Computed values

When the Na₃SnSb₃(001) surface in Cm, monoclinic is calculated with DFT-r2SCAN (remark: on the second side of (001), O next to Na, H to Sb), the EFS(H₂O dissociation, adjacent fragments, r²SCAN) is -0.54 eV.